Task: estimate the r²SCAN result for SiBr4 in Pbcn.
Answer: cell volume 740.4 Å³ and number of formula units Z 4

Q: What does MS1 give for Hf2N2O in I4/mmm?
A: The cell volume is 171.1 Å³ and the number of formula units Z is 2.

Task: estimate the r²SCAN result for the gold oxide Au2O3 in Fdd2 (remark: doubtful: two programs disagree under PBEsol).
Answer: cell volume 531.3 Å³ and number of atoms in the cell 40

Task: estimate the r²SCAN result for beta-Ga2Se3 in Cc.
Answer: cell volume 505.0 Å³ and number of atoms in the cell 20

Task: estimate the PBEsol result for GeSiCSn in P3m1.
Answer: cell volume 147.2 Å³ and number of atoms in the cell 8

Q: What does PBEsol+D3 give for the cesium lithium phosphide Cs3Li3P2 in R-3m?
A: The cell volume (hexagonal axes) is 713.0 Å³ and the number of formula units Z is 3.

Q: What does r²SCAN give for the europium beryllium chloride EuBeCl4 in I4_1/a?
A: The cell volume (Z = 4) is 548.4 Å³.

Q: What does LDA give for the tantalum titanium nitride TaTiN2 in Cmc2_1?
A: The cell volume (16 atoms) is 158.6 Å³.